{"formula": "SrGeO3/NaSbO3 on LaAlO3(001)", "xc": "a dielectric-dependent hybrid + SOC", "remark": "this method failed a lab check: barrier for electrons", "conduction-band edge of NaSbO3 above that of SrGeO3 [eV]": 0.443}
{"formula": "In4AlN2Sb3", "sg": "Imm2", "xc": "LAK", "theoretical E_g [eV]": 0.00}